| Formula | Symmetry | Method | Result |
|---|---|---|---|
| cubic TiPtSi | F-43m, No. 216 | PET-OMAD-S (machine-learned potential) | unit-cell volume 199.3 Å³; number of atoms in the cell 12 |
| Mg4NiGe | P4/nbm | GGA-PBEsol | conventional cell volume 675.4 Å³; number of formula units Z 6 |